Compound & Space group & Theory & Result \\
\hline
CsZnUTe3 & Cmcm & r2SCAN+rVV10 & number of electrons in occupied 5p states per Cs atom 6.0; occupied Cs 5p band centre relative to the VBM -9.73 eV; number of electrons in occupied 3d states per Zn atom 10; occupied Zn 3d band centre relative to the VBM -8.18 eV; number of electrons in occupied 6d states per U atom 2.1; number of electrons in occupied 5f states per U atom 3.3 \\
InRh$_5$Ti$_4$ & P4/mmm & r2SCAN meta-GGA & number of electrons in occupied 5p states per In atom 2.2; occupied In 5p band centre relative to E$_F$ -4.09 eV \\
AgPd$_8$Fe$_2$ & C2/m & r2SCAN meta-GGA & number of electrons in occupied 3d states per Fe atom 6.3; occupied Fe 3d band centre relative to E$_F$ -4.03 eV; number of electrons in occupied 4d states per Pd atom 9.4; occupied Pd 4d band centre relative to E$_F$ -2.74 eV; number of electrons in occupied 4d states per Ag atom 9.8; occupied Ag 4d band centre relative to E$_F$ -4.40 eV \\
SiP2O7 & P-1 & r2SCAN meta-GGA & number of electrons in occupied 3p states per Si atom 1.0; occupied Si 3p band centre relative to the VBM -7.08 eV; number of electrons in occupied 3p states per P atom 1.1; occupied P 3p band centre relative to the VBM -6.04 eV; number of electrons in occupied 2p states per O atom 5.1; occupied O 2p band centre relative to the VBM -3.36 eV \\
magnesium gallate (MgGa$_2$O$_4$) & Cm & r2SCAN meta-GGA & number of electrons in occupied 4s states per Ga atom 0.5; occupied Ga 4s band centre relative to the VBM -5.35 eV; number of electrons in occupied 4p states per Ga atom 0.8; occupied Ga 4p band centre relative to the VBM -3.25 eV; number of electrons in occupied 2p states per O atom 5.1; occupied O 2p band centre relative to the VBM -2.06 eV \\
ordered KI$_{0.5}$Br$_{0.5}$ & R-3m & r2SCAN+rVV10 & number of electrons in occupied 3p states per K atom 6.0; occupied K 3p band centre relative to the VBM -12.21 eV; number of electrons in occupied 5p states per I atom 5.7; occupied I 5p band centre relative to the VBM -0.55 eV; number of electrons in occupied 4p states per Br atom 5.8; occupied Br 4p band centre relative to the VBM -1.25 eV \\
ordered MgSe$_{0.5}$S$_{0.5}$ & R-3m & r2SCAN meta-GGA & number of electrons in occupied 4p states per Se atom 5.4; occupied Se 4p band centre relative to the VBM -2.11 eV; number of electrons in occupied 3p states per S atom 5.5; occupied S 3p band centre relative to the VBM -2.63 eV \\
RuRh2IrGa4 & R-3m & r2SCAN meta-GGA & number of electrons in occupied 4d states per Ru atom 7.6; occupied Ru 4d band centre relative to E$_F$ -2.46 eV; number of electrons in occupied 4d states per Rh atom 8.4; occupied Rh 4d band centre relative to E$_F$ -3.08 eV; number of electrons in occupied 5d states per Ir atom 8.1; occupied Ir 5d band centre relative to E$_F$ -3.29 eV \\
Rb3Pa2USe6 & C2/m & r2SCAN+rVV10 & number of electrons in occupied 4p states per Rb atom 6.0; occupied Rb 4p band centre relative to E$_F$ -12.63 eV; number of electrons in occupied 6d states per Pa atom 2.5; number of electrons in occupied 5f states per Pa atom 1.9; occupied Pa 5f band centre relative to E$_F$ -0.91 eV; number of electrons in occupied 6d states per U atom 2.3 \\
Ga$_7$NiY$_2$ & P4mm & r2SCAN meta-GGA & number of electrons in occupied 4p states per Ga atom 2.2; occupied Ga 4p band centre relative to E$_F$ -3.97 eV \\
BaCu3Sb2 & C2/m & r2SCAN meta-GGA & number of electrons in occupied 5p states per Sb atom 4.3; occupied Sb 5p band centre relative to E$_F$ -2.98 eV \\
Ga$_3$Ni$_4$MgLa$_2$ & P-4m2 & r2SCAN meta-GGA & number of electrons in occupied 5d states per La atom 2.3; occupied La 5d band centre relative to E$_F$ -2.48 eV; number of electrons in occupied 4f states per La atom 0.2; occupied La 4f band centre relative to E$_F$ -1.64 eV; number of electrons in occupied 3d states per Ni atom 8.9; occupied Ni 3d band centre relative to E$_F$ -1.80 eV \\
Mn$_2$SiF$_8$ & C2/m & r2SCAN+U & number of electrons in occupied 3d states per Mn atom 5.1; occupied Mn 3d band centre relative to the VBM -1.54 eV; number of electrons in occupied 3p states per Si atom 0.6; occupied Si 3p band centre relative to the VBM -6.98 eV; number of electrons in occupied 2p states per F atom 5.7; occupied F 2p band centre relative to the VBM -4.35 eV \\
C$_{12}$H$_{14}$CoN$_4$O$_6$S$_2$ & P2$_1$/c & r2SCAN+rVV10 & number of electrons in occupied 2p states per N atom 3.0; occupied N 2p band centre relative to the VBM -5.58 eV; number of electrons in occupied 1s states per H atom 0.5; occupied H 1s band centre relative to the VBM -7.59 eV; number of electrons in occupied 3p states per S atom 4.3; occupied S 3p band centre relative to the VBM -2.73 eV \\
AgZnS$_2$O$_8$ & C2/m & r2SCAN meta-GGA & number of electrons in occupied 4d states per Ag atom 9.4; occupied Ag 4d band centre relative to the VBM -2.66 eV; number of electrons in occupied 3d states per Zn atom 10; occupied Zn 3d band centre relative to the VBM -4.46 eV; number of electrons in occupied 3p states per S atom 1.2; occupied S 3p band centre relative to the VBM -6.81 eV \\
C$_{14}$H$_{12}$BrNO$_4$ & C2 & r2SCAN+rVV10 & number of electrons in occupied 2p states per N atom 3.9; occupied N 2p band centre relative to the VBM -7.14 eV; number of electrons in occupied 4p states per Br atom 5.0; occupied Br 4p band centre relative to the VBM -2.19 eV \\